| Formula | Symmetry | Method | net magnetic moment μ [μB/atom] |
|---|---|---|---|
| KMgBe2F8 | P-1 | r²SCAN | 0.08 |
| ScMnLiF6 | P-31c | r2SCAN+U | 0.00 |
| SiS3 | P-1 | r2SCAN+rVV10 | 0.00 |
| InZrSbO6 | P6322 | r2SCAN+rVV10 | 0.00 |
| Ba2UMnS6 | Fm-3m | HISS | 0.50 |
| Zn3CdSb8O16 | P1 | r2SCAN+rVV10 | 0.00 |
| SnInV6 | Pm-3 | r²SCAN | 0.00 |
| MgNb2RuSe6 | C2/m | r2SCAN+rVV10 | 0.00 |
| GaMnZr | Imma | r²SCAN | 0.83 |
| AlMn4Ti3 | Im-3m | r²SCAN | 0.62 |
| InAu2Ti2 | P4/mbm | r²SCAN | 0.00 |
| Co3CuAg4 | P4/mmm | r²SCAN | 0.74 |
| Nb2TiB4 | Immm | r²SCAN | 0.00 |
| IrRuMgO6 | P-31c | r²SCAN | 0.11 |
| Ti6AuIn | Pm-3 | r²SCAN | 0.00 |
| FeNiPt2 | Pmmm | r²SCAN | 1.23 |